formula, space group, functional, remark, result
UAs, Fm3̄m, GGA-PBEsol, another spin order may be lower, magnetic moment 2.20 μB/formula unit
USb₂, Pnma, GGA-PBEsol, another spin order may be lower, total spin moment per formula unit 2.11 μB
SrRh₃O₆, P2₁/m, r²SCAN, the magnetic order is undecided, net magnetic moment 0.00 μB/formula unit
gamma′-Fe₄C, -, LAK, -, magnetic moment 10.78 μB/formula unit